Simulation summary

Within GGA-PBEsol, Al2 Lu6 O1 (No. 225) is found to have a cell volume (36 atoms) of 769.8 Å³ and a volume per atom of 21.38 Å³. Cl6 Fr2 Na1 Pu1 (No. 225) was studied in r2SCAN+rVV10, where its unit cell volume equals 1270 Å³ and its number of formula units Z equals 4.